Simulation summary

## orthorhombic AgBiSCl2 in Cmcm, Bi vacancy (V_Bi)
r2SCAN with HSE06 band edges results
N_unpaired (q = -2): 1
N_unpaired (q = -3): 0.00

## monoclinic SrZn2(AsO4)2 in P21/c, Si substitutional on As (Si_As), site 4e at 0.06 0.08 0.75
r2SCAN with HSE06 band edges results
remark: further charges may be stable
N_unpaired (q = 0): 1
N_unpaired (q = -1): 0.00